Calculated properties

rutile HfO2 [P42/mnm], -1% biaxial strain in the (001) plane
functional: PET-OMat-S (machine-learned potential)
κl,avg (300 K): 21.00 W/mK
lattice thermal conductivity perpendicular to the c axis at 300 K: 18.36 W/mK
c-axis lattice thermal conductivity at 300 K: 26.27 W/mK
average lattice thermal conductivity of the isotopically pure crystal at 300 K: 21.10 W/mK
expt.: unstrained HfO2 (phase not stated): thermal conductivity 1.7 W/(m K) (typical insulator ceramic), thermal conductivity 1.1 W/(m K) (298 K), thermal conductivity 1.7 W/(m K)